Computed values

## FeCoAl2 (I4/mmm)
DFT (r2SCAN) results
Fe 3d PDOS per atom integrated over occupied states: 7.0
centroid of the occupied Fe 3d PDOS (E_F = 0): -2.37 eV
Co 3d PDOS per atom integrated over occupied states: 8.0
centroid of the occupied Co 3d PDOS (E_F = 0): -1.99 eV
Al 3p PDOS per atom integrated over occupied states: 2.4
centroid of the occupied Al 3p PDOS (E_F = 0): -4.30 eV

## rutile (TiO2), tantalum dopant on a titanium site
r²SCAN with HSE06 band edges results
remark: further charges may be stable
unpaired-electron count n_unp at a net charge of +1: 0.00
unpaired-electron count n_unp at a net charge of 0: 1

## Dy3Ni13B2 (P6/mmm)
DFT (r2SCAN) results
1D u_rms(Dy) at 298 K: 0.077 Å
1D u_rms(Ni) at 298 K: 0.074 Å
1D u_rms(B) at 298 K: 0.075 Å

## Mo6B2Ge (P312)
hybrid DFT (HSE06) results
calculated band gap: 0.00 eV

## K2CdGeSe4 (I-4)
r²SCAN+rVV10 shifted to the HSE06 gap results
calculated excess of the optical onset over the energy gap: 0.11 eV
direct absorption onset at α = 10 μm⁻¹: 3.27 eV
direct optical absorption coefficient α at λ = 589 nm: 0.00 per μm
ideal solar conversion efficiency of a 0.5 micron thick PV cell without phonon-assisted absorption: 9.9 %

## film of Na(110) on Li-terminated LiAlO2(101) (γ-LiAlO2 structure)
r²SCAN+rVV10 results
interface distance d_int: 1.27 Å

## SrHfO3 (Cmcm), holes
HSE06 with spin–orbit coupling results
(PF/τ)_max (300 K): 19 ×10¹⁰ W/(m K² s)
(PF/τ)_max (600 K): 44 ×10¹⁰ W/(m K² s)
(PF/τ)_max (900 K): 54 ×10¹⁰ W/(m K² s)

## Ag3VS2Te2 (Cmm2)
DFT (r2SCAN) results
remark: without LO-TO splitting
highest optical phonon frequency at Γ: 411 1/cm

## HgMnI2 (R-3m)
r²SCAN+U+rVV10 results
average Bader volume of Hg: 42.9 Å^3
average Bader volume of Mn: 13.4 Å^3
average Bader volume of I: 41.4 Å^3

## Na2YAcF8 (I-4m2)
hybrid DFT (HSE06) results
calculated direct gap E_g^dir: 8.75 eV
calculated band gap including spin-orbit coupling: 8.57 eV
calculated E_g^dir (with SOC): 8.74 eV

## Ba2Ag5Al5 (Pmmm)
DFT (r2SCAN) results
imaginary part of the dielectric constant due to interband transitions at 3 eV: 11
imaginary part of the dielectric constant due to interband transitions at 5 eV: 5.0

## Sc5Rh2PdIn2 (P4/mbm)
DFT (r2SCAN) results
E_form: -0.74 eV atom⁻¹

## Sc5TiAu4 (P4/mmm)
DFT (r2SCAN) results
E_form: -0.66 eV atom⁻¹

## Sr3TiN3H (Cmcm)
r²SCAN+rVV10 results
mean atomic volume: 16.8 Å^3/atom

## K4PaNp3S8 (R-3m)
r²SCAN+rVV10 results
magnitude of m_s(Pa) with SOC: 1.04 μ_B
magnitude of m_s(Np) with SOC: 3.54 μ_B
total spin magnetization with SOC: 13.53 μB per formula unit

## Sc2HfGa9 (P4/mmm)
DFT (r2SCAN) results
compression modulus: 90 GPa